Calculated properties

YCu<sub>4</sub>In<sub>6</sub> intermetallic in I-42m, No. 121 | r²SCAN | CIE L*: 87 | CIELAB a* (+ red, − green): 0.00 | b* (CIELAB color): -1 | C*: 1
Sr<sub>3</sub>Pd<sub>7</sub>Zn<sub>2</sub> intermetallic in R-3m, No. 166 | r²SCAN | CIE L*: 80 | CIELAB a* (+ red, − green): 0.00 | b* (CIELAB color): 4 | C*: 4
AgSnGeS<sub>4</sub> in Imma, No. 74 | r²SCAN | CIE L*: 59 | CIELAB a* (+ red, − green): 0.00 | b* (CIELAB color): -1 | C*: 1
Mg<sub>3</sub>RhIr<sub>2</sub>Sn<sub>3</sub> intermetallic in P-62m, No. 189 | r²SCAN | CIE L*: 75 | CIELAB a* (+ red, − green): 0.00 | b* (CIELAB color): 12 | C*: 12
strontium ruthenium iridium arsenide SrRuIrAs<sub>2</sub> in I-4m2, No. 119 | r²SCAN | CIE L*: 71 | CIELAB a* (+ red, − green): 4 | b* (CIELAB color): 2 | C*: 5
WCoRu<sub>2</sub> intermetallic in P4/mmm, No. 123 | r²SCAN | CIE L*: 86 | CIELAB a* (+ red, − green): 1 | b* (CIELAB color): 1 | C*: 1
Zr<sub>5</sub>CoPt<sub>2</sub> intermetallic in Pbam, No. 55 | r²SCAN | CIE L*: 78 | CIELAB a* (+ red, − green): 0.00 | b* (CIELAB color): 3 | C*: 3
YSe3 in Cmcm | r2SCAN+rVV10 | CIE L*: 85 | CIELAB a* (+ red, − green): -8 | b* (CIELAB color): 23 | C*: 25
HoCuAl intermetallic in P-62m, No. 189 | r²SCAN | CIE L*: 78 | CIELAB a* (+ red, − green): 0.00 | b* (CIELAB color): 0.00 | C*: 0.00
Sc10Si3Sb3 in P-62m | r²SCAN | CIE L*: 73 | CIELAB a* (+ red, − green): 1 | b* (CIELAB color): 5 | C*: 5
CaPtZn in P63/mmc | r²SCAN | CIE L*: 78 | CIELAB a* (+ red, − green): -5 | b* (CIELAB color): 2 | C*: 6
ScAu<sub>2</sub>Al<sub>2</sub> intermetallic in P4/nmm, No. 129 | r²SCAN | CIE L*: 76 | CIELAB a* (+ red, − green): 1 | b* (CIELAB color): -2 | C*: 2
SrAu3In4 in P4/mmm | r²SCAN | CIE L*: 84 | CIELAB a* (+ red, − green): -2 | b* (CIELAB color): 2 | C*: 3
DyNi4Si in No. 65 | r²SCAN | CIE L*: 82 | CIELAB a* (+ red, − green): 0.00 | b* (CIELAB color): 6 | C*: 6
HfV<sub>2</sub> intermetallic in I4/mmm, No. 139 | r²SCAN | CIE L*: 76 | CIELAB a* (+ red, − green): 0.00 | b* (CIELAB color): 1 | C*: 1
CaRhZn intermetallic in Pnma, No. 62 | r²SCAN | CIE L*: 79 | CIELAB a* (+ red, − green): 0.00 | b* (CIELAB color): 1 | C*: 1
platinum gold antimonide Pt<sub>12</sub>AuSb<sub>3</sub> in P4/mmm, No. 123 | r²SCAN | CIE L*: 82 | CIELAB a* (+ red, − green): -1 | b* (CIELAB color): -1 | C*: 2
Ba5Mg4Ag in P4/mmm | r²SCAN | CIE L*: 76 | CIELAB a* (+ red, − green): -6 | b* (CIELAB color): -3 | C*: 6
BaIn<sub>2</sub>Ga intermetallic in Amm2, No. 38 | r²SCAN | CIE L*: 84 | CIELAB a* (+ red, − green): -2 | b* (CIELAB color): -1 | C*: 2
Y2Pt6Ga in C2/m | r²SCAN | CIE L*: 80 | CIELAB a* (+ red, − green): 0.00 | b* (CIELAB color): 3 | C*: 3
Ca2FeAgN in No. 123 | r²SCAN | CIE L*: 77 | CIELAB a* (+ red, − green): -6 | b* (CIELAB color): 0.00 | C*: 6
Ti<sub>3</sub>IrGa<sub>2</sub> intermetallic in P4/mmm, No. 123 | r²SCAN | CIE L*: 79 | CIELAB a* (+ red, − green): 1 | b* (CIELAB color): 4 | C*: 4
NbVGeC in P-3m1 | r²SCAN | CIE L*: 76 | CIELAB a* (+ red, − green): 2 | b* (CIELAB color): 3 | C*: 4
Sr3Mg2Cu4 in C2/m | r²SCAN | CIE L*: 87 | CIELAB a* (+ red, − green): -2 | b* (CIELAB color): 8 | C*: 8